Calculated properties

Within r²SCAN+rVV10, Tl2IBr [#38] is found to have a unit cell volume of 285.4 Å³, a number of formula units Z of 2 and a volume per atom of 35.67 Å³.
Within PET-OMat-S (machine-learned potential), WCo2 [#227] is found to have a unit cell volume of 288.1 Å³ and a number of formula units Z of 8.
Ba2Mg3Pt2 [#12] was studied in MACE-MPA-0 (machine-learned potential), where its unit cell volume (14 atoms) equals 378.6 Å³.
Within DFT (PBE), ordered Hf0.5Ti0.5Ge [#38] is found to have a unit cell volume (8 atoms) of 141.5 Å³ and a volume per atom of 17.68 Å³.
Within SCAN+rVV10, GaAl5Sb6 [#115] is found to have a unit cell volume (12 atoms) of 349.4 Å³ and a volume per atom of 29.12 Å³.
PdNiGe2 [Pmn21] was studied in DFT (PBEsol), where its unit cell volume (Z = 2) equals 116.3 Å³.
Within r2SCAN meta-GGA, Hf2NbAl [Fm-3m] is found to have a unit cell volume of 309.6 Å³, a number of formula units Z of 4 and a volume per atom of 19.35 Å³.
Am3TaO6Cl3 [#176] was studied in r2SCAN meta-GGA, where its unit cell volume equals 388.4 Å³ and its number of formula units Z equals 2.
Within r2SCAN meta-GGA, La2Se2HF [#187] is found to have a unit cell volume (6 atoms) of 123.4 Å³.
Within r2SCAN meta-GGA, Y2Cu4AgGa3 [#115] is found to have a unit cell volume of 172.3 Å³ and a number of atoms in the cell of 10.
Mg3(BO3)2 [#167] was studied in r2SCAN meta-GGA, where its unit cell volume (hexagonal axes) equals 608.5 Å³ and its number of atoms in the cell equals 66.
Within PET-OMat-S (machine-learned potential), IrPt3Ni3 [#148] is found to have a unit cell volume (hexagonal axes) of 566.8 Å³ and a number of formula units Z of 6.
Within SevenNet-l3i5 (machine-learned potential), PdNiSi2 [#31] is found to have a unit cell volume of 109.3 Å³ and a number of atoms in the cell of 8.
CsBiMo2O8 [Pccm] was studied in r2SCAN meta-GGA, where its unit cell volume equals 404.4 Å³, its number of atoms in the cell equals 24 and its volume per atom equals 16.85 Å³.
ZnGa2O4 [#74] was studied in DFT (PBEsol), where its unit cell volume equals 288.4 Å³ and its number of formula units Z equals 4.
ordered Ge0.25Si0.75O2 [#12] was studied in rigid-ion Morse (force field), where its unit cell volume (24 atoms) equals 206.6 Å³.
Gd2V2Cr2P5 [#72] was studied in PBE+U, where its unit cell volume equals 675.8 Å³, its number of atoms in the cell equals 44 and its volume per atom equals 15.36 Å³.
Within rVV10, Hf3ZrS2Se6 [#6] is found to have a unit cell volume of 302.0 Å³ and a number of formula units Z of 1.
Within r2SCAN meta-GGA, Ca2Pt2Ge [#15] is found to have a unit cell volume of 420.6 Å³ and a number of atoms in the cell of 20.
Within HSE06 hybrid DFT, Na3ScCl6 [R3] is found to have a unit cell volume (hexagonal axes, Z = 3) of 754.6 Å³.
Within HSE06 hybrid DFT, chalcopyrite Ga0.5Al0.5As [#122] is found to have a unit cell volume of 367.2 Å³ and a number of atoms in the cell of 16.
BaCuAl3 [#107] was studied in optPBE-vdW, where its unit cell volume equals 224.4 Å³ and its number of formula units Z equals 2.
Within DFT (PBEsol), ZrNF [#216] is found to have a unit cell volume (12 atoms) of 135.3 Å³ and a volume per atom of 11.27 Å³.
MgY2Au [#123] was studied in OFR2, where its unit cell volume equals 97.21 Å³ and its number of formula units Z equals 1.
1T-VS2 [#164] was studied in r2SCAN meta-GGA, where its unit cell volume (3 atoms) equals 55.44 Å³.
Within HSE06 hybrid DFT, PbCd3Se2Te2 [Pmm2] is found to have a unit cell volume of 278.0 Å³ and a number of atoms in the cell of 8.
BaCuAu [#194] was studied in r²SCAN+rVV10, where its unit cell volume (6 atoms) equals 155.4 Å³ and its volume per atom equals 25.90 Å³.
Within DFT (PBEsol), Sc2SeS [#194] is found to have a unit cell volume of 145.9 Å³ and a number of formula units Z of 2.
MgGeO3 [#155] was studied in DFT (PBE), where its unit cell volume (hexagonal axes) equals 299.7 Å³ and its number of atoms in the cell equals 30.
Within PBEsol+D3, wurtzite ZnS is found to have a unit cell volume of 74.80 Å³ and a number of atoms in the cell of 4.
RbBiO3 [#148] was studied in r2SCAN meta-GGA, where its unit cell volume (hexagonal axes, Z = 6) equals 551.1 Å³.
Ba3AlN3 [#176] was studied in r2SCAN meta-GGA, where its unit cell volume equals 324.7 Å³ and its number of atoms in the cell equals 14.